Calculated properties

DFT (r2SCAN) gives K1 Mn2 Sb1 Te1 [I4mm] a density of 4.49 g/cm³, a decomposition energy ΔEd (compound minus competing phases) of -9 meV atom⁻¹ and an energy of cohesion of 3.08 eV/atom.

DFT (r2SCAN) predicts that P1 Re1 Ru1 Si1 [P21] has a density of 10.58 g/cm³, a decomposition energy ΔEd (compound minus competing phases) of 106 meV atom⁻¹ and an energy of cohesion of 5.90 eV/atom.

DFT (PBE) gives As3 Fe4 Mn2 [Amm2] a density of 8.02 g/cm³, a decomposition energy ΔEd (compound minus competing phases) of 37 meV atom⁻¹, an energy of cohesion of 4.17 eV/atom and a DOS at the Fermi level of 0.68 per eV per atom.

DFT (r2SCAN) gives Co1 Fe2 Ta1 [F-43m] a density of 11.28 g/cm³, a decomposition energy ΔEd (compound minus competing phases) of 67 meV atom⁻¹, an energy of cohesion of 5.59 eV/atom and a DOS at the Fermi level of 0.45 per eV per atom.

As measured, Al2 S3 (R-3c) has a density of 2.36 g/cm³ (γ). As measured, Al2 S3 (P61) has a cohesive energy of 4.59 eV per atom (heats of formation). DFT (r2SCAN) gives Al2 S3 [R-3c] a density of 2.89 g/cm³ and an energy of cohesion of 4.42 eV/atom.

DFT (r2SCAN) predicts that Pt7Si3 [Im-3m] has a density of 15.85 g/cm³, an energy of cohesion of 5.79 eV/atom and a DOS at the Fermi level of 0.295 per eV per atom.

When CuCl (F-43m) is measured, the cohesive energy is 143 kcal/mol. When CuCl (zincblende, F-43m) is measured, the density is 4.137 g/cm³ (298 K). r²SCAN+rVV10 gives CuCl [P42/ncm] (no spin) a density of 3.92 g/cm³ and an energy of cohesion of 3.28 eV/atom.

DFT (PBEsol) predicts that Rh4 Sr1 Zn6 [P-6m2] has a density of 8.39 g/cm³ and a DOS at the Fermi level of 0.43 per eV per atom.